Computed values

trigonal AlInAs2 (space group P3m1) by MACE-MPA-0 (machine-learned potential) -> unit cell volume (4 atoms) 105.5 Å³, volume per atom 26.37 Å³